First-principles data

orthorhombic Nb₄V₂Si₅ in Ibam, (010) face, outermost layer a half-occupied layer of Si, subsurface NbSi by r2SCAN → tensile surface stress averaged over directions 5.1 N/m